| Compound | Symmetry | Theory | Result |
|---|---|---|---|
| Sc3Pd3Ge2Si | P-62m | r²SCAN | elastic constant C11 221 GPa; elastic constant C12 80.7 GPa; elastic constant C13 105 GPa; elastic constant C33 194 GPa; elastic constant C44 77.8 GPa |
| MnCo2Ni5 | Fmm2, no. 42 | r²SCAN | elastic constant C44 71.8 GPa; elastic constant C55 55.6 GPa; elastic constant C66 69.0 GPa |
| Rh4Sn3As | Pm, no. 6 | r²SCAN | elastic constant C44 56.0 GPa; elastic constant C55 73.2 GPa; elastic constant C66 91.6 GPa; elastic constant C15 -7.2 GPa; elastic constant C25 -1.2 GPa; elastic constant C35 3.4 GPa |
| CaLaFeTiO6 | Pc | r2SCAN+U | elastic constant C44 109 GPa; elastic constant C55 101 GPa; elastic constant C66 85.5 GPa; elastic constant C15 -1.1 GPa; elastic constant C25 1.1 GPa; elastic constant C35 -0.9 GPa |
| Fe5Co | C2/m, no. 12 | r²SCAN | elastic constant C46 7.9 GPa |
| SrYAuSi3 | Fmmm, no. 69 | r²SCAN | elastic constant C44 50.3 GPa; elastic constant C55 68.4 GPa; elastic constant C66 45.8 GPa |
| La8RhCu2 | C2/m | r²SCAN | elastic constant C11 51.6 GPa; elastic constant C12 35.9 GPa; elastic constant C13 37.6 GPa; elastic constant C22 53.3 GPa; elastic constant C23 31.9 GPa; elastic constant C33 53.7 GPa |
| BaAu2O4 | I41/a, no. 88 | r²SCAN | elastic constant C16 15.7 GPa |